Calculations on Zr2Bi [I4/mmm] with r²SCAN yield a free-carrier plasma frequency of 3.61 eV, a r.m.s. Fermi speed of 4.42 ×10⁵ m/s, a resistivity–mean free path product (ρλ) of 17.8 ×10⁻¹⁶ Ω m², a minimum plasma energy ħω_p of 2.44 eV, a highest plasma frequency ωp in any direction of 4.06 eV and an electrical resistivity times electron mean free path (ρ·λ) for transport along the best axis of 14.6 ×10⁻¹⁶ Ω m². With r²SCAN, we obtain for Zr₃Ru₂Ag [P4/mmm, no. 123] an optical absorption per unit volume of a small spherical particle in water between 400 and 700 nm of 14 μm²/μm³ and an optical absorption per unit volume of a small spherical particle in water between 700 and 1350 nm of 4.6 μm²/μm³. Calculations on YRh2Bi2 [Pmmn] with r²SCAN yield a 4d-projected electron count per Y site in the occupied bands of 2.0, a DOS-weighted average of E − EF over occupied Y 4d states of -2.71 eV, a 4d-projected electron count per Rh site in the occupied bands of 8.5, a DOS-weighted average of E − EF over occupied Rh 4d states of -2.35 eV, a 6s-projected electron count per Bi site in the occupied bands of 1.7 and a DOS-weighted average of E − EF over occupied Bi 6s states of -11.44 eV. With BEEF-vdW, we obtain for In₃GaPAs₃ [Cm, no. 8] (-1% (001) biaxial strain) a cell volume per atom of 27.4 Å3/atom. With r²SCAN, we obtain for Zn replacing Ga at the interface between InAs and the GaSb(001) substrate (sheet concentration of 1.33×10¹⁴ atoms/cm²) an energy to transfer the dopant from the GaSb interior to the interface of -0.04 eV. With r²SCAN, we obtain for Ti₃NbC₄ [Cmmm, no. 65] a compression modulus of 276 GPa. Calculations on a substitutional Rh impurity at the Zr site (Rh(Zr)) in ZrGeO₄ [I4₁/a, no. 88] (1 in every 8 substituted) with SCAN+rVV10 yield a total spin magnetic moment of the cell of 0.999 Bohr magnetons and a maximum local spin moment of 0.656 Bohr magnetons. Calculations on Sr₂PdO₃(001)/MoO₃(100) with r²SCAN+rVV10 with HSE06 band edges yield a valence band step from the substrate to the film of 1.87 eV and a conduction band step from the substrate to the film of 0.698 eV.